Simulation summary

- RuPb8 in P-62m: HISS unit cell volume (Z = 1) 251.9 Å³, volume per atom 27.99 Å³
- ScGaB₂O₆ in R-3: SevenNet-0 (machine-learned potential) unit cell volume (hexagonal axes, Z = 3) 287.3 Å³